r2SCAN gives Cr2MoV3 in P4/mmm, tetragonal a V 3d contribution to N(E_F) in states per eV per V atom of 0.81, a Mo 4d contribution to N(E_F) in states per eV per Mo atom of 0.53 and a Cr 3d contribution to N(E_F) in states per eV per Cr atom of 0.62.

r2SCAN gives ZnLaSi in Pmmm, orthorhombic a La 5d contribution to N(E_F) in states per eV per La atom of 1.16, a La 4f contribution to N(E_F) in states per eV per La atom of 0.070, a Zn 3d contribution to N(E_F) in states per eV per Zn atom of 0.016 and a Si 3p contribution to N(E_F) in states per eV per Si atom of 0.12.

r2SCAN predicts that Ir3ScB4 in P6_3/m, hexagonal has a Sc 3d contribution to N(E_F) in states per eV per Sc atom of 0.13, an Ir 5d contribution to N(E_F) in states per eV per Ir atom of 0.15 and a B 2p contribution to N(E_F) in states per eV per B atom of 0.049.

r2SCAN gives CuNi3Ca2Ge4 in P-4m2, tetragonal a Ca 3d contribution to N(E_F) in states per eV per Ca atom of 0.35, a Ni 3d contribution to N(E_F) in states per eV per Ni atom of 0.52, a Cu 3d contribution to N(E_F) in states per eV per Cu atom of 0.16, a Ge 4s contribution to N(E_F) in states per eV per Ge atom of 0.036 and a Ge 4p contribution to N(E_F) in states per eV per Ge atom of 0.43.

r2SCAN gives Rb2CmO3 in C2/m, monoclinic a N_6d(E_F) of curium in states/(eV·Cm atom) of 0.013, a N_5f(E_F) of curium in states/(eV·Cm atom) of 1.08 and an O 2p contribution to N(E_F) in states per eV per O atom of 0.55.

r2SCAN+rVV10 gives SnAuBa2Se5 in Cmc2_1, orthorhombic a Ba 5d contribution to N(E_F) in states per eV per Ba atom of 0.040, an Au 5d contribution to N(E_F) in states per eV per Au atom of 0.30, a Sn 5s contribution to N(E_F) in states per eV per Sn atom of 0.013, a Sn 5p contribution to N(E_F) in states per eV per Sn atom of 0.007 and a Se 4p contribution to N(E_F) in states per eV per Se atom of 0.29.

r2SCAN gives Ir2NiY2 in C2/c, monoclinic an Y 4d contribution to N(E_F) in states per eV per Y atom of 0.38, a Ni 3d contribution to N(E_F) in states per eV per Ni atom of 0.81 and an Ir 5d contribution to N(E_F) in states per eV per Ir atom of 0.68.

r2SCAN gives SnAg2Ca8 in C2/m, monoclinic a Ca 3d contribution to N(E_F) in states per eV per Ca atom of 0.48, an Ag 4d contribution to N(E_F) in states per eV per Ag atom of 0.022, a Sn 5s contribution to N(E_F) in states per eV per Sn atom of 0.010 and a Sn 5p contribution to N(E_F) in states per eV per Sn atom of 0.30.

r2SCAN predicts that AuCa4N2 in Cmcm, orthorhombic has a Ca 3d contribution to N(E_F) in states per eV per Ca atom of 0.17, an Au 5d contribution to N(E_F) in states per eV per Au atom of 0.020 and a N 2p contribution to N(E_F) in states per eV per N atom of 0.14.

r2SCAN predicts that AgSc3N in I4/mcm, tetragonal has a Sc 3d contribution to N(E_F) in states per eV per Sc atom of 1.07, an Ag 4d contribution to N(E_F) in states per eV per Ag atom of 0.062 and a N 2p contribution to N(E_F) in states per eV per N atom of 0.046.

r2SCAN predicts that AuPd8P2 in C2/m, monoclinic has a Pd 4d contribution to N(E_F) in states per eV per Pd atom of 0.33, an Au 5d contribution to N(E_F) in states per eV per Au atom of 0.19 and a P 3p contribution to N(E_F) in states per eV per P atom of 0.48.

r2SCAN predicts that Ga5Pd3Sr2 in Ibam, orthorhombic has a Sr 4d contribution to N(E_F) in states per eV per Sr atom of 0.36, a Pd 4d contribution to N(E_F) in states per eV per Pd atom of 0.20, a Ga 4s contribution to N(E_F) in states per eV per Ga atom of 0.043 and a Ga 4p contribution to N(E_F) in states per eV per Ga atom of 0.37.

r2SCAN predicts that ZnCu2La in P6_3/mmc, hexagonal has a La 5d contribution to N(E_F) in states per eV per La atom of 1.38, a La 4f contribution to N(E_F) in states per eV per La atom of 0.12, a Cu 3d contribution to N(E_F) in states per eV per Cu atom of 0.092 and a Zn 3d contribution to N(E_F) in states per eV per Zn atom of 0.011.

r2SCAN predicts that Sn2InLa in P4/mmm, tetragonal has a La 5d contribution to N(E_F) in states per eV per La atom of 0.38, a La 4f contribution to N(E_F) in states per eV per La atom of 0.15, an In 5s contribution to N(E_F) in states per eV per In atom of 0.14, an In 5p contribution to N(E_F) in states per eV per In atom of 0.22, a Sn 5s contribution to N(E_F) in states per eV per Sn atom of 0.047 and a Sn 5p contribution to N(E_F) in states per eV per Sn atom of 0.39.

r2SCAN predicts that PtPdLa in Imma, orthorhombic has a La 5d contribution to N(E_F) in states per eV per La atom of 0.45, a La 4f contribution to N(E_F) in states per eV per La atom of 0.071, a Pd 4d contribution to N(E_F) in states per eV per Pd atom of 0.17 and a Pt 5d contribution to N(E_F) in states per eV per Pt atom of 0.18.

r2SCAN predicts that AlBaSi2 in Pnma, orthorhombic has a Ba 5d contribution to N(E_F) in states per eV per Ba atom of 0.19, an Al 3p contribution to N(E_F) in states per eV per Al atom of 0.051 and a Si 3p contribution to N(E_F) in states per eV per Si atom of 0.20.

r2SCAN+rVV10 gives Y8BiSb5 in I-4 an Y 4d contribution to N(E_F) in states per eV per Y atom of 0.87, a Bi 6s contribution to N(E_F) in states per eV per Bi atom of 0.007, a Bi 6p contribution to N(E_F) in states per eV per Bi atom of 0.074, a Sb 5s contribution to N(E_F) in states per eV per Sb atom of 0.006 and a Sb 5p contribution to N(E_F) in states per eV per Sb atom of 0.068.

r2SCAN+rVV10 gives In2CaAs in Amm2, orthorhombic a Ca 3d contribution to N(E_F) in states per eV per Ca atom of 0.22, an In 5s contribution to N(E_F) in states per eV per In atom of 0.10, an In 5p contribution to N(E_F) in states per eV per In atom of 0.34, an As 4s contribution to N(E_F) in states per eV per As atom of 0.024 and an As 4p contribution to N(E_F) in states per eV per As atom of 0.23.

r2SCAN+rVV10 gives Sn2SrP2 in R-3m, rhombohedral a Sr 4d contribution to N(E_F) in states per eV per Sr atom of 0.022, a Sn 5s contribution to N(E_F) in states per eV per Sn atom of 0.011, a Sn 5p contribution to N(E_F) in states per eV per Sn atom of 0.015 and a P 3p contribution to N(E_F) in states per eV per P atom of 0.019.

r2SCAN gives Al2Ni2Mg in P4/mbm, tetragonal a Ni 3d contribution to N(E_F) in states per eV per Ni atom of 0.35 and an Al 3p contribution to N(E_F) in states per eV per Al atom of 0.26.

r2SCAN predicts that In12AgSr2 in P4/nbm, tetragonal has a Sr 4d contribution to N(E_F) in states per eV per Sr atom of 0.35, an Ag 4d contribution to N(E_F) in states per eV per Ag atom of 0.048, an In 5s contribution to N(E_F) in states per eV per In atom of 0.071 and an In 5p contribution to N(E_F) in states per eV per In atom of 0.30.

r2SCAN gives AlRhU in P-62m, hexagonal a U 6d contribution to N(E_F) in states per eV per U atom of 0.42, a U 5f contribution to N(E_F) in states per eV per U atom of 1.32, a Rh 4d contribution to N(E_F) in states per eV per Rh atom of 0.20 and an Al 3p contribution to N(E_F) in states per eV per Al atom of 0.25.

r2SCAN gives SrPd2SnSb in P4/nmm a Sr 4d contribution to N(E_F) in states per eV per Sr atom of 0.42, a Pd 4d contribution to N(E_F) in states per eV per Pd atom of 0.31, a Sn 5s contribution to N(E_F) in states per eV per Sn atom of 0.084, a Sn 5p contribution to N(E_F) in states per eV per Sn atom of 0.37, a Sb 5s contribution to N(E_F) in states per eV per Sb atom of 0.037 and a Sb 5p contribution to N(E_F) in states per eV per Sb atom of 0.63.

r2SCAN gives Ni8Fe2As in C2/m, monoclinic a Fe 3d contribution to N(E_F) in states per eV per Fe atom of 0.57, a Ni 3d contribution to N(E_F) in states per eV per Ni atom of 0.72, an As 4s contribution to N(E_F) in states per eV per As atom of 0.065 and an As 4p contribution to N(E_F) in states per eV per As atom of 0.33.

r2SCAN gives In12AgSr4 in Im-3m, cubic a Sr 4d contribution to N(E_F) in states per eV per Sr atom of 0.53, an Ag 4d contribution to N(E_F) in states per eV per Ag atom of 0.044, an In 5s contribution to N(E_F) in states per eV per In atom of 0.069 and an In 5p contribution to N(E_F) in states per eV per In atom of 0.41.

r2SCAN predicts that Sn3Pd4CaBa2 in P-4m2, tetragonal has a Ba 5d contribution to N(E_F) in states per eV per Ba atom of 0.71, a Ca 3d contribution to N(E_F) in states per eV per Ca atom of 0.37, a Pd 4d contribution to N(E_F) in states per eV per Pd atom of 0.27, a Sn 5s contribution to N(E_F) in states per eV per Sn atom of 0.045 and a Sn 5p contribution to N(E_F) in states per eV per Sn atom of 0.83.

r2SCAN gives Pt2Rh4Zr2B in I4/mmm, tetragonal a Zr 4d contribution to N(E_F) in states per eV per Zr atom of 0.078, a Rh 4d contribution to N(E_F) in states per eV per Rh atom of 0.86, a Pt 5d contribution to N(E_F) in states per eV per Pt atom of 0.55 and a B 2p contribution to N(E_F) in states per eV per B atom of 0.066.

r2SCAN+rVV10 gives La4Sb2O in P2_1/m, monoclinic a La 5d contribution to N(E_F) in states per eV per La atom of 0.83, a La 4f contribution to N(E_F) in states per eV per La atom of 0.087, a Sb 5s contribution to N(E_F) in states per eV per Sb atom of 0.007, a Sb 5p contribution to N(E_F) in states per eV per Sb atom of 0.083 and an O 2p contribution to N(E_F) in states per eV per O atom of 0.048.

r2SCAN predicts that CuAgZn2 in P4/mmm has a Cu 3d contribution to N(E_F) in states per eV per Cu atom of 0.068, an Ag 4d contribution to N(E_F) in states per eV per Ag atom of 0.037 and a Zn 3d contribution to N(E_F) in states per eV per Zn atom of 0.005.

r2SCAN predicts that GaCe in Cmcm, orthorhombic has a Ce 5d contribution to N(E_F) in states per eV per Ce atom of 0.80, a Ce 4f contribution to N(E_F) in states per eV per Ce atom of 0.86, a Ga 4s contribution to N(E_F) in states per eV per Ga atom of 0.015 and a Ga 4p contribution to N(E_F) in states per eV per Ga atom of 0.38.

r2SCAN gives CrW4V3 in P4/mmm, tetragonal a V 3d contribution to N(E_F) in states per eV per V atom of 0.53, a W 5d contribution to N(E_F) in states per eV per W atom of 0.33 and a Cr 3d contribution to N(E_F) in states per eV per Cr atom of 0.36.

r2SCAN predicts that InCu2Hf2 in P4/mbm, tetragonal has a Hf 5d contribution to N(E_F) in states per eV per Hf atom of 0.96, a Cu 3d contribution to N(E_F) in states per eV per Cu atom of 0.15, an In 5s contribution to N(E_F) in states per eV per In atom of 0.017 and an In 5p contribution to N(E_F) in states per eV per In atom of 0.12.